Simulation summary

formula	space group	theory	result
Sr2ZrSnO6	P4/mmm	rigid-ion Morse (force field)	unit cell volume (Z = 1) 139.6 Å³; volume per atom 13.96 Å³
Sr2SnTiO6	P4/mmm	rigid-ion Morse (force field)	cell volume V 127.8 Å³; number of atoms in the cell 10; volume per atom 12.78 Å³
Pt5Ag	Cmmm	BLYP	cell volume (Z = 2) 203.9 Å³
BiS2	C2/m	PBE+D3(BJ)	conventional cell volume 555.7 Å³; number of formula units Z 8